Simulation summary

We ran BLYP on GdRh2 [Fd-3m] and found that its total spin moment is 7.00 μB per formula unit. When 9R-SiC [R3m] is calculated with HSE06+D3, the magnetic moment is 0.00 μB per formula unit. We ran GGA-PBE on Cr3O2(BO3)2 [No. 2] and found that its net moment is 0.00 μB/formula unit. We ran r²SCAN on CaScReH6 [No. 216] and found that its magnetic moment is 0.00 μB/formula unit.